DFT results

Ga4SnS7 (Pc) was studied in LDA, where its unit cell volume equals 523.4 Å³, its number of formula units Z equals 2 and its volume per atom equals 21.81 Å³.
Within r2SCAN+U, MnO6SrZr2 (R3, No. 146) is found to have a unit cell volume (hexagonal axes, 30 atoms) of 396.3 Å³.
α-GaPO4 (P3121) was studied in LDA, where its unit cell volume (Z = 3) equals 221.6 Å³.
Within r²SCAN, AsIn4N2P (P3m1, No. 156) is found to have a unit cell volume of 166.7 Å³ and a number of formula units Z of 1.